glassy Al-Si-Sc-Ti-O-N (cation ratio Al:Si:Sc:Ti = 48:40:6:6, N/(N+O) = 0.3)
functional: a learned potential
density: 2.912 g/cm^3
total atomic number density: 82.987 atoms/nm³
average cation coordination number: 4.300

Mg$_{3}$ZnTe$_{4}$ in P$\bar{4}$3m
functional: r2SCAN
density: 4.15 g/cm^3
energy relative to competing phases: 15 meV atom⁻¹
cohesive energy of the solid: 2.88 eV atom⁻¹

WC-type NbN in P$\bar{6}$m2
functional: r2SCAN
density: 8.17 g/cm^3
energy relative to competing phases: 6 meV atom⁻¹
cohesive energy of the solid: 6.94 eV atom⁻¹
Fermi-level density of states: 0.08 per eV per atom
experiment: NbN (hexagonal): density = 8.4 g/cm³; NbN (phase not stated): cohesive energy = 347 kcal/mol, or 7.52 eV per atom

ScCo$_{3}$C in Pm$\bar{3}$m
functional: r2SCAN
density: 6.90 g/cm^3
energy relative to competing phases: 85 meV atom⁻¹
cohesive energy of the solid: 5.32 eV atom⁻¹
Fermi-level density of states: 0.45 per eV per atom

Nb$_{4}$WSb$_{4}$O$_{19}$ in Cc
functional: r2SCAN
density: 5.93 g/cm^3
energy relative to competing phases: 7 meV atom⁻¹
cohesive energy of the solid: 5.79 eV atom⁻¹

Sr$_{4}$Ti$_{3}$Nb$_{2}$O$_{15}$ in R$\bar{3}$m
functional: r2SCAN
density: 5.04 g/cm^3
energy relative to competing phases: 31 meV atom⁻¹
cohesive energy of the solid: 6.48 eV atom⁻¹

AgAuSe$_{4}$ in P2$_{1}$/m
functional: r2SCAN+rVV10
density: 7.36 g/cm^3
energy relative to competing phases: -18 meV atom⁻¹
cohesive energy of the solid: 3.04 eV atom⁻¹
Fermi-level density of states: 0.01 per eV per atom

Au3Cr7O12 in P63/mcm
functional: r2SCAN+U
density: 7.75 g/cm^3

glassy Zr-Hf-O-N (cation ratio Zr:Hf = 77:23, N/(N+O) = 0.24)
functional: r2SCAN+rVV10
remark: a learned potential made the glass
density: 6.588 g/cm^3
Young's modulus of elasticity: 157.039 GPa
average cation coordination number: 6.260
avg. bond length: 2.148 Å
E$_{form}$: -3.166 eV atom⁻¹

Cr3AlC2 MAX phase in P63/mmc
functional: PBEsol
density: 5.70 g/cm^3
energy relative to competing phases: 80 meV atom⁻¹
Fermi-level density of states: 0.78 per eV per atom

Sr2NiPt4Sn3 in P-4m2
functional: r2SCAN
density: 10.3 g/cm^3

Sr$_{2}$Pt$_{4}$SiAs$_{2}$ in I$\bar{4}$m2
functional: r2SCAN
density: 10.34 g/cm^3
energy relative to competing phases: 141 meV atom⁻¹
cohesive energy of the solid: 4.97 eV atom⁻¹
Fermi-level density of states: 0.53 per eV per atom